D023 Al3Hf; optB88-vdW; cell volume (16 atoms): 275.6 Å³
AlCdCsTe3 in P222_1; r2SCAN; cell volume: 442.4 Å³; number of atoms in the cell: 12
Cd6Ru in Fm-3m; PBEsol; cell volume (28 atoms): 561.5 Å³; volume per atom: 20.06 Å³
NbTaH6As4O18 in P1; r2SCAN; cell volume: 347.4 Å³; number of formula units Z: 1
USc2Na2Te6 in C2/m; r2SCAN+rVV10; cell volume (22 atoms): 695.6 Å³
CoFe6Mn in P4/mmm; MEAM (force field); cell volume: 93.85 Å³; number of formula units Z: 1; volume per atom: 11.73 Å³
GaScN2 in P3m1; PBE; cell volume: 52.91 Å³; number of formula units Z: 1
NbAl2MnLi3O7 in P3m1; r2SCAN+U; cell volume: 126.3 Å³; number of atoms in the cell: 14
PbCdSeTe in P3m1; PET-OMAD-S+D3(BJ) (machine-learned potential); cell volume: 142.9 Å³; number of atoms in the cell: 4
TiCuKSe2S in Cmcm; r2SCAN; cell volume (24 atoms): 518.9 Å³
PdBe5 in F-43m; r2SCAN; cell volume (24 atoms): 213.4 Å³; volume per atom: 8.890 Å³
AuPt2Hf3 in P4/mmm; r2SCAN (remark: doubtful); cell volume (6 atoms): 111.5 Å³
Mn4RhSb4 in P63/mmc; r2SCAN; cell volume: 367.0 Å³; number of atoms in the cell: 18; volume per atom: 20.39 Å³
Ru4Nb2HoGe2 in P4/mmm; PBE; cell volume: 155.8 Å³; number of atoms in the cell: 9; volume per atom: 17.31 Å³
TiZrSe2Te2 in P2/m; PBE+D3(BJ); cell volume: 147.6 Å³; number of formula units Z: 1
Zn5In7 in Pmm2; r2SCAN+SOC; cell volume: 258.4 Å³; number of formula units Z: 1; volume per atom: 21.53 Å³
Ag3NiMg2 in R-3m; LDA; cell volume (hexagonal axes, Z = 3): 298.8 Å³; volume per atom: 16.60 Å³
LiPF6 in Fm-3m; PET-MAD-S 1.6 (machine-learned potential); cell volume: 382.7 Å³; number of formula units Z: 4
ZnTe in F-43m; PBE; cell volume (Z = 4): 236.2 Å³
Sr2PdZn in R3m; r2SCAN+SOC; cell volume (hexagonal axes, Z = 3): 400.5 Å³
Tm3S4 in I4/mmm; r2SCAN+rVV10; cell volume: 308.7 Å³; number of atoms in the cell: 14
AgCu2Pd6V3 in Cmmm; PET-MAD-S 1.6 (machine-learned potential); cell volume: 340.7 Å³; number of formula units Z: 2
Ta2AlScO8 in Imm2; r2SCAN+D3(BJ); cell volume (Z = 2): 264.1 Å³; volume per atom: 11.00 Å³
Mn2MgNAs in Cmcm; SevenNet-l3i5 (machine-learned potential); cell volume: 262.4 Å³; number of atoms in the cell: 20; volume per atom: 13.12 Å³
Mg4CdSSe4 in I-4m2; PET-OMAD-S (machine-learned potential); cell volume: 515.6 Å³; number of formula units Z: 2
AlNiMnNb in F-43m; MACE-MPA-0 (machine-learned potential); cell volume: 216.0 Å³; number of formula units Z: 4; volume per atom: 13.50 Å³
Zr2Sb3 in R-3; r2SCAN; cell volume (hexagonal axes, Z = 6): 854.4 Å³
Cu2CaP2 in P-3m1; PBEsol; cell volume: 83.87 Å³; number of formula units Z: 1
NaMnO2 in Cmcm; r2SCAN+rVV10; cell volume: 201.6 Å³; number of atoms in the cell: 16; volume per atom: 12.60 Å³
Hf2ScNaO6 in I-42m; PBEsol; cell volume (20 atoms): 243.2 Å³
rosiaite-type PbSb2O6; PBE; cell volume (Z = 1): 137.3 Å³
La2AgSi3 in P-6m2; MACE-MPA-0 (machine-learned potential); cell volume: 136.8 Å³; number of atoms in the cell: 6